DFT results

| Crystal | Space group | Method | DOS at the Fermi level [per eV per atom] |
|---|---|---|---|
| Y3Zn9Sn2 intermetallic | Immm | r²SCAN | 0.36 |
| AsCa2Ge3Pt4 | P-4m2 | r²SCAN | 0.41 |
| rubidium strontium copper chloride RbSr3Cu4Cl12 | R32 | r2SCAN+U+rVV10 | 0.66 |
| tantalum nickel phosphide TaNiP8 | P-31c | r²SCAN | 0.38 |
| Ag2Se4SrTe | Imma | r2SCAN+rVV10 | 0.21 |
| sodium europium boride NaEuB12 | Fm-3m | r²SCAN | 0.13 |
| CaSn3 intermetallic | P4mm | r²SCAN | 0.22 |
| PtCu5Au6 intermetallic | Immm | r²SCAN | 0.29 |
| MgNiPt6 intermetallic | P4/mmm | r²SCAN | 0.89 |
| SrRh intermetallic | P63/mmc | r²SCAN | 0.35 |
| NbRh3Sn2 intermetallic | Imma | r²SCAN | 0.38 |
| strontium yttrium sulfide SrY4S5 | C2/m | r²SCAN | 0.38 |